{"formula": "monoclinic CoGe(100) on sillenite-type Bi₁₂GeO₂₀(110)", "xc": "r2SCAN+rVV10", "remark": "this method failed a lab check: work of separation", "W_sep [J m⁻²]": 1.16}